## orthorhombic perovskite PrInO<sub>3</sub>, Mg<sub>In</sub> defect
r2SCAN with HSE06 band edges results
remark: 4f levels left out
acceptor ionization energy (-1/0): 0.62 eV
(-1/0) CTL below the CBM: 3.59 eV

## CuAu-ordered Ga<sub>0.5</sub>Al<sub>0.5</sub>As, (210) face
r²SCAN results
surface energy γ: 1.04 J m-2

## KCuGa2Cl8 in P-3
r2SCAN+rVV10 results
occupation n_4p per Ga atom: 1.3
occupation n_3p per Cl atom: 5.4
barycentre of the filled part of the Cl 3p band referenced to the valence band edge E<sub>v</sub>: -4.01 eV

## Mg<sub>2</sub>FePtO<sub>6</sub> in R3, no. 146
r2SCAN+U results
mean phonon frequency: 371 cm-1
equivalent Debye temperature for the first phonon frequency moment: 711 K
widest gap in the phonon density of states: 37 cm-1
zero-point vibrational energy: 68.9 meV atom⁻¹
constant-volume specific heat capacity at 298 K: 0.477 J/(g K)

## Pd<sub>8</sub>Ag in I4/mmm, no. 139, ε<sub>biax</sub> = +1.2% in the (001) plane
r²SCAN results
cell length a: 8.437 angstrom
length of lattice vector c: 3.868 angstrom
mass per unit volume: 11.57 g/cm³
avg. NN distance r<sub>NN</sub>: 2.766 angstrom
shortest Pd–neighbor distance in the first coordination shell: 2.760 angstrom
longest Pd bond length in the first coordination shell: 2.826 angstrom

## MnPd2Ag in P4/mmm
r²SCAN results
absolute value of the nuclear quadrupole coupling constant of palladium: 54.7 MHz
highest ν<sub>NQR</sub>(Pd): 16.4 MHz
EFG V<sub>zz</sub> (Ag): -1.13 ×10²¹ V/m²
quadrupole asymmetry parameter for silver: 0.00

## Sr<sub>2</sub>LaInSe<sub>5</sub> in Cmc2<sub>1</sub>, no. 36
r2SCAN+rVV10 results
bulk-to-shear modulus ratio: 1.93
speed of sound (longitudinal): 3.59 km/s
sound velocity v<sub>T</sub> (shear mode): 1.99 km/s
average acoustic velocity: 2.22 km/s
Debye temp.: 216 K
minimum lattice thermal conductivity: 0.45 W/m·K

## Sr2MgBr6 in P21/c
r2SCAN+rVV10 shifted to the HSE06 gap results
index of refraction at 589 nm along a principal axis tilted 24° from a: 1.89
n (λ = 589 nm, E at 58° to c): 1.89
refractive index at 589 nm for light polarized along b: 1.90